Calculated properties

| Crystal | Symmetry | Functional | Unit cell volume [Å³] | Number of atoms in the cell |
|---|---|---|---|---|
| RbTl2F3 | I4/mmm | r²SCAN+rVV10 | 254.5 | 12 |